Calculated properties

formula & space group & method & result \\
\hline
MgMnF4 & C2/c & GGA-PBEsol & unit cell volume (24 atoms) 274.4 Å³ \\
Mn-Sn compound Mn$_3$Sn & P6$_3$/mmc & LDA & unit cell volume 102.0 Å³; number of atoms in the cell 8 \\
LaSO & Cmce & PET-MAD-S 1.6+D3(BJ) (machine-learned potential) & unit cell volume (Z = 8) 459.0 Å³ \\
Ru-Ga compound RuGa$_2$ & Fddd & vdW-DF-cx & unit cell volume (24 atoms) 335.8 Å³ \\
wurtzite CdSe & P6$_3$mc & GGA-PBEsol & unit cell volume (Z = 2) 113.0 Å³ \\
Ga2PAs & Pm & GGA-PBEsol & unit cell volume 256.1 Å³; number of formula units Z 3 \\
Y3Au2Zn & P4/mmm & r²SCAN & unit cell volume 137.3 Å³; number of formula units Z 1 \\
Ge$_2$SiC & P3m1 & GGA-PBE & unit cell volume 68.03 Å³; number of atoms in the cell 4 \\
thallium strontium iodide (TlSrI3) & No. 161 & GGA-PBE & unit cell volume (hexagonal axes, Z = 6) 1478 Å³ \\
HfAgZn2 & Fm-3m & r²SCAN & unit cell volume (Z = 4) 261.2 Å³; volume per atom 16.32 Å³ \\
monoclinic TlGaSe2 & C2/c & r²SCAN & unit cell volume 1831 Å³; number of atoms in the cell 64 \\
sodium silver bromide (NaAg$_4$Br$_5$) & I4/mmm & HSE & unit cell volume (20 atoms) 502.0 Å³; volume per atom 25.10 Å³ \\
Sc-Zn-Ga compound Sc$_2$ZnGa & I4/mmm & r²SCAN & unit cell volume (Z = 4) 296.0 Å³ \\
scandium zirconium thallium boride (ScZr$_2$TlB$_5$) & R$\bar{3}$m & r²SCAN & unit cell volume (hexagonal axes) 669.1 Å³; number of atoms in the cell 54; volume per atom 12.39 Å³ \\
Nb-Mo-Co-Al compound Nb$_2$MoCo$_6$Al$_3$ & P4/mmm & MACE-MPA-0 (machine-learned potential) & unit cell volume 153.1 Å³; number of atoms in the cell 12 \\
Cu-Zn compound Cu$_2$Zn$_3$ & Fdd2 & optB88-vdW & unit cell volume (Z = 8) 525.6 Å³; volume per atom 13.14 Å³ \\
Mg2Hg2ZnTe5 & R3m & PET-MAD-S 1.6 (machine-learned potential) & unit cell volume (hexagonal axes, 30 atoms) 807.6 Å³ \\
Sm2Zr3O9 & P-1 & r²SCAN & unit cell volume 360.1 Å³; number of atoms in the cell 28 \\
beryllium tin fluoride (BeSnF$_4$) & P4/n & rev-vdW-DF2 & unit cell volume (12 atoms) 158.4 Å³ \\
Pd-Cu-Ni compound PdCu$_4$Ni$_2$ & P$\bar{1}$ & GGA-PBEsol & unit cell volume 80.66 Å³; number of formula units Z 1 \\
InGa2P3 & P3m1 & PET-OMat-S (machine-learned potential) & unit cell volume (6 atoms) 136.2 Å³; volume per atom 22.70 Å³ \\
CdZn5Sb4 & P-42m & LDA & unit cell volume 246.7 Å³; number of formula units Z 1; volume per atom 24.67 Å³ \\
nickel aluminum silicide (Ni$_4$AlSi) & P$\bar{6}$m2 & r²SCAN & unit cell volume 65.64 Å³; number of atoms in the cell 6 \\
Sr-Zn-Ga compound SrZnGa & P6$_3$/mmc & PET-OMat-S (machine-learned potential) & unit cell volume (6 atoms) 150.7 Å³ \\